We ran HSE06+D3 on C6H4F4Br2Bi2 (P-1, #2) and found that its conventional cell volume is 338.1 Å³ and its number of atoms in the cell is 18.
We ran PET-OMat-S (machine-learned potential) on MnPtPd2Ni4 (P4mm, #99) and found that its volume of the conventional unit cell is 103.5 Å³ and its number of formula units Z is 1.